Simulation summary

We ran MACE-MPA-0 (machine-learned potential) on Ti13Fe3 (space group Amm2) and found that its cell volume is 494.2 Å³ and its number of atoms in the cell is 32.